DFT results

Calculations on Sr2CuAuP2 (P-6m2) with r²SCAN yield a copper 3d occupation number per atom of 9.8, an occupied Cu 3d band centre relative to E_F of -3.56 eV, a gold 5d occupation number per atom of 9.6, an occupied Au 5d band centre relative to E_F of -5.83 eV, a phosphorus 3p occupation number per atom of 4.6 and an occupied P 3p band centre relative to E_F of -3.50 eV.